A random alloy of AlSb0.745P0.255 (F-43m) was studied in r2SCAN+rVV10, where its average nearest-neighbor distance d(Al–Sb) equals 2.65 Å and its average nearest-neighbor distance d(Al–P) equals 2.42 Å.
A random solid solution of TaIr0.75Co2.25 (Pm-3m, cubic) was studied in DFT (r2SCAN), where its average nearest-neighbor distance d(Ta–Ir) equals 2.66 Å, its average nearest-neighbor distance d(Ta–Co) equals 2.62 Å, its average first-neighbour Ir–Ir interatomic distance equals 2.70 Å, its average nearest-neighbor distance d(Ir–Co) equals 2.64 Å and its average first-neighbour Co–Co interatomic distance equals 2.61 Å.
A random alloy of CoGa0.5Zr0.5 (Pm-3m) was studied in DFT (r2SCAN), where its average nearest-neighbor distance d(Co–Ga) equals 2.60 Å and its average nearest-neighbor distance d(Co–Zr) equals 2.67 Å.
Within DFT (r2SCAN), a random solid solution of Ta3BGa (P4/mbm, tetragonal) is found to have an average nearest-neighbor distance d(Ta–B) of 2.55 Å, an average nearest-neighbor distance d(Ta–Ga) of 2.64 Å, an average first-neighbour B–B interatomic distance of 2.05 Å, an average nearest-neighbor distance d(B–Ga) of 2.22 Å and an average first-neighbour Ga–Ga interatomic distance of 2.34 Å.
Within r2SCAN+rVV10, a random solid solution of LaTe0.733Bi0.267 (Fm-3m, cubic) is found to have an average nearest-neighbor distance d(La–Te) of 3.25 Å and an average nearest-neighbor distance d(La–Bi) of 3.26 Å.
A random solid solution of Ca0.375Sr0.625V4O9 (P4/n, tetragonal) was studied in r2SCAN+U, where its average nearest-neighbor distance d(Ca–O) equals 2.46 Å and its average nearest-neighbor distance d(Sr–O) equals 2.56 Å.
A random solid solution of In1.5Ga0.5O3 (R-3c, rhombohedral) was studied in DFT (r2SCAN), where its average nearest-neighbor distance d(In–O) equals 2.18 Å and its average nearest-neighbor distance d(Ga–O) equals 2.06 Å.
Within DFT (r2SCAN), a random solid solution of Hf3Ge0.5Si1.5 (P4/mbm, tetragonal) is found to have an average nearest-neighbor distance d(Hf–Ge) of 2.79 Å, an average nearest-neighbor distance d(Hf–Si) of 2.77 Å, an average first-neighbour Ge–Ge interatomic distance of 2.57 Å, an average nearest-neighbor distance d(Ge–Si) of 2.52 Å and an average first-neighbour Si–Si interatomic distance of 2.46 Å.
Within r2SCAN+U, a random solid solution of Ta2V0.333Mg0.667O6 (P4_2/mnm, tetragonal) is found to have an average nearest-neighbor distance d(V–O) of 2.12 Å and an average nearest-neighbor distance d(Mg–O) of 2.10 Å.